Simulation summary

Compound, Symmetry, Case, Method, Result, lab value
Sc3Ni4Ge4, Immm, -, "ab initio molecular dynamics (r²SCAN, at a learned potential's melting point)", AIMD enthalpy change on melting 322 kJ/mol; volume change on melting 7.1 %; solid-phase volume Vs at the calculated Tm (AIMD) 16.09 Å3/atom; AIMD liquid density at the calculated melting point 5.78 g/cm³; mean atomic D_liq at the calculated Tm (ab initio MD) 1.8 10⁻⁵ cm²/s; electronic DOS at EF of the melt from ab initio molecular dynamics at the calculated melting temperature 0.59 per eV and atom, -
KSn2I8, C2/m, -, r²SCAN+rVV10, distance to the convex hull 92 meV per atom; E_coh per atom 2.34 eV/atom; density of states at the Fermi level 0.41 per eV per atom; bare electronic specific heat coefficient γ 10.6 mJ/(mol K²); density 4.13 g/cm³; E_form (SOC) -0.558 eV/atom, -
HfB2, -, "(10-11) film, about 15 Å thick, with Ti for the outermost Hf", PBEsol+DMFT, linear specific heat coefficient γ 1.461 mJ/(mol K²), -
CaRh4P3, P4/mmm, -, PBEsol+DMFT, linear specific heat coefficient γ 8.232 mJ/(mol K²), -
TaFeCo2, P4/mmm, -, r2SCAN, distance to the convex hull 181 meV per atom; E_coh per atom 5.55 eV/atom; density of states at the Fermi level 0.62 per eV per atom; bare electronic specific heat coefficient γ 5.80 mJ/(mol K²); density 12.08 g/cm³; E_form (SOC) -0.039 eV/atom, -
Co2B, I4/mcm, -, PBEsol+DMFT at 600 K with a fixed double counting, magnetic-ion contribution to the states at the poorer edge of the DMFT gap (0 if there is no gap or a wide band sets it) 0.00 %; electronic heat capacity coefficient by DMFT 33.0 mJ/(mol K²), Sommerfeld coefficient 13.401 mJ/(mol K²)
Nb2F5, Im-3m, -, r2SCAN, phonon entropy at 50 K 10.5 J/(mol K); phonon entropy at 100 K 38.5 J/(mol K); phonon entropy at 200 K 102.2 J/(mol K); phonon entropy at 298 K 155.4 J/(mol K); phonon entropy at 600 K 265.3 J/(mol K); phonon entropy at 1000 K 351.4 J/(mol K), -
CaPd2Al10, Cmcm, -, r2SCAN, distance to the convex hull 36 meV per atom; E_coh per atom 3.95 eV/atom; density of states at the Fermi level 0.34 per eV per atom; bare electronic specific heat coefficient γ 10.3 mJ/(mol K²); density 4.01 g/cm³, -
CoPt3Ni2, C2/m, "(100) surface plane, 12.9 Å film", PBEsol+DMFT, linear specific heat coefficient γ 95.34 mJ/(mol K²), -
IrZnIn, Pmmm, -, r2SCAN, distance to the convex hull 9 meV per atom; E_coh per atom 3.95 eV/atom; density of states at the Fermi level 0.27 per eV per atom; bare electronic specific heat coefficient γ 1.92 mJ/(mol K²); density 10.86 g/cm³; E_form (SOC) -0.267 eV/atom, -
HgCd(SCN)4, I-4, -, r2SCAN, phonon entropy at 50 K 80 J/(mol K); phonon entropy at 100 K 174 J/(mol K); phonon entropy at 200 K 312 J/(mol K); phonon entropy at 298 K 412 J/(mol K); phonon entropy at 600 K 610 J/(mol K); phonon entropy at 1000 K 771 J/(mol K), -
Ti2MoAl, P4/mmm, -, r2SCAN, distance to the convex hull 0.0 meV per atom; E_coh per atom 5.01 eV/atom; density of states at the Fermi level 0.58 per eV per atom; bare electronic specific heat coefficient γ 5.48 mJ/(mol K²); density 5.66 g/cm³, -
La4Ag3O4S4, I-42m, -, r2SCAN, distance to the convex hull 51 meV per atom; E_coh per atom 5.48 eV/atom; density of states at the Fermi level 0.38 per eV per atom; bare electronic specific heat coefficient γ 13.5 mJ/(mol K²); density 6.08 g/cm³, -
Rh2Co3Ni, C2/m, -1% uniaxial strain along [001], PBEsol+DMFT, linear specific heat coefficient γ 80.64 mJ/(mol K²), -
KZnGa3P4, P3m1, -, "r²SCAN, harmonic", ratio of upper to lower edge energy of the lowest-energy phonon gap with the r2SCAN meta-GGA (taken as 1 if gapless) 1.04; zero-point vibrational energy (ZPVE) from the r2SCAN meta-GGA 41.0 meV per atom; vibrational contribution to the entropy at 298 K using the r²SCAN functional 260.1 J/(mol K), -
SrBi2O6, P-31m, -, r2SCAN, phonon entropy at 50 K 23.4 J/(mol K); phonon entropy at 100 K 66.6 J/(mol K); phonon entropy at 200 K 146.7 J/(mol K); phonon entropy at 298 K 211.5 J/(mol K); phonon entropy at 600 K 350.1 J/(mol K); phonon entropy at 1000 K 460.8 J/(mol K), -
FeRh3Pt2, P4/mmm, -, r2SCAN, distance to the convex hull 103 meV per atom; E_coh per atom 5.47 eV/atom; density of states at the Fermi level 1.15 per eV per atom; bare electronic specific heat coefficient γ 16.26 mJ/(mol K²); density 14.85 g/cm³; E_form (SOC) -0.080 eV/atom, -
Sc5NS4, I4/m, -, r2SCAN, distance to the convex hull 80 meV per atom; E_coh per atom 5.73 eV/atom; density of states at the Fermi level 0.49 per eV per atom; bare electronic specific heat coefficient γ 11.4 mJ/(mol K²); density 3.69 g/cm³, -
ZrVW2, P4/mmm, on the lattice of NbVW2, PBEsol+DMFT, linear specific heat coefficient γ 11.708 mJ/(mol K²), -
NbIr3Si2, P4/mmm, -, PBEsol+DMFT, linear specific heat coefficient γ 8.250 mJ/(mol K²), -
Pd4S, P-421c, -, PBEsol+DMFT, linear specific heat coefficient γ 5.985 mJ/(mol K²), -
Hf16Nb17Ge15, Cm, -, "a learned potential, harmonic, on a structure that the potential relaxed and DFT didn't", upper edge divided by lower edge of the lowest-frequency gap in the phonon spectrum computed with a machine-learning force field (1 without a gap) 1; ZPE (MLIP) 31.8 meV per atom; harmonic lattice entropy at 298 K from ML force field phonons 1570 J/(mol K), -
Ti4Fe3Ir, P4/mmm, -, PBEsol+DMFT, linear specific heat coefficient γ 19.896 mJ/(mol K²), -
LaMoN3, R3c, -, "r²SCAN, harmonic, at constant volume", harmonic vibrational heat capacity at 298 K calculated with r2SCAN 95.5 J/(mol K), -